r2SCAN meta-GGA gives La2DyAl (P4/mmm) a cell volume of 118.0 Å³ and a number of atoms in the cell of 4.